Simulation summary

| formula | symmetry | case | method | remark | result |
|---|---|---|---|---|---|
| trigonal CdPbS2 | #156 | at the lattice parameters of PbCdSe2 | r²SCAN | doubtful | hole mass (harmonic mean over directions) 0.910 m_e |
| tetragonal NbCs2OF5 | #107 | - | r²SCAN | - | hole mass (in the ab plane) 43 m_e |
| orthorhombic InHf4 | #71 | - | PET-OMat-S (machine-learned potential) | - | elastic Debye temperature 231.7 K |
| rhombohedral InYSe2 | #160 | - | r2SCAN+rVV10 | - | mean electron mass 0.49 m_e |
| tetragonal PdMoTi6 | #139 | - | r²SCAN | - | log moment slope with log volume 1.68; hydrostatic bulk modulus 131 GPa |
| BaV8O16 | P-1 | (010) surface, ending in Ba over 2 O | r²SCAN | - | work function 2.47 eV |
| Sr2PdInO6 | P21/c | - | r²SCAN | - | nearest neighbours (Pd–O) 1.98 Å; nearest neighbours (In–O) 2.13 Å; nearest neighbours (Sr–O) 2.49 Å |
| orthorhombic NpLaF6 | #44 | - | r²SCAN | - | site moments (Np) 3.51 μB |
| Hf3Ti3Sn | P63/m | - | r²SCAN | - | states at the Fermi level 0.79 per eV per atom |
| tetragonal MnTa5(110) surface | #123 | top layer MnTa5, then MnTa5 | r²SCAN | - | work function 4.69 eV |
| P42/mnm GeO2(100) on Fd-3m Si(100) | - | - | r2SCAN+rVV10 with HSE06 band edges | - | valence offset (film less substrate) -3.23 eV; conduction offset (film less substrate) -0.60 eV |
| monoclinic AgDySrSe3 | #11 | - | r2SCAN+rVV10 | - | energy of formation -1.77 eV/atom |
| orthorhombic AcTeCl | #62 | - | r2SCAN+rVV10 shifted to the HSE06 gap | - | theoretical onset above band gap 0.75 eV; onset of direct absorption at 10 per μm 3.45 eV; direct absorption at 589 nm 0.00 per μm; efficiency of an ideal solar cell 0.5 μm thick by direct absorption 7.2 % |
| Zr2ZnN | P63/mmc | - | r²SCAN | - | density 6.67 g/cm³; energy above competing phases 113 meV/atom; cohesive energy 5.47 eV/atom; states at Fermi level 0.38 per eV per atom |
| rhombohedral ordered CdTe0.25Se0.75 | #160 | vacancy on the Se sublattice (VSe), Wyckoff site 3a, (x, y, z) = (0, 0, 0.56), atomic chemical potentials minimizing the defect formation energy | r2SCAN+rVV10 with HSE06 band edges | further charges may be stable | formation energy with Fermi level in mid gap 1.56 eV |
| tetragonal RhCoNiO4 | #91 | - | r2SCAN+U | - | mean phonon frequency (Ni) 239 cm-1; mean phonon frequency (Co) 212 cm-1; mean phonon frequency (Rh) 257 cm-1; mean phonon frequency (O) 441 cm-1 |
| rhombohedral Al9Ni3Sc | #155 | - | r²SCAN | - | quadrupole coupling size (Ni) 3.79 MHz; highest NQR line (Ni) 2.09 MHz |
| hexagonal Mg6CaSr2 | #191 | - | r²SCAN | - | nearest neighbours (Mg–Mg) 3.08 Å; nearest neighbours (Ca–Mg) 3.60 Å; nearest neighbours (Sr–Mg) 3.66 Å |
| tetragonal FeCa2O3Cl | #129 | -2% isotropic strain within the (001) plane | GGA-PBEsol | - | net moment 0.53 μB/atom |
| tetragonal Zn2CoTi2 | #139 | - | r²SCAN | - | elastic constant (C11) 180 GPa; elastic constant (C12) 67.0 GPa; elastic constant (C13) 103 GPa; elastic constant (C33) 171 GPa; elastic constant (C44) 90.9 GPa; elastic constant (C66) 71.1 GPa |
| orthorhombic In3Ni5 | #65 | -1.6% isotropic strain within the (010) plane | r²SCAN | - | lattice constant a 6.867 Å; lattice constant b 8.146 Å; lattice constant c 3.922 Å; density 9.655 g/cm³; mean distance to the nearest neighbour 2.581 Å; shortest distance from Ni to its first shell of neighbours 2.547 Å |
| tetragonal Zn4Pd3MgSr2 | #115 | - | r²SCAN | - | permittivity at 633 nm (ε1) -13; permittivity at 633 nm (ε2) 11 |
| tetragonal MgKRbGeO4 | #82 | - | HSE | - | theoretical band gap 5.23 eV |
| CaZr2Pt3 | P4/mmm | - | WC | - | theoretical band gap 0.00 eV |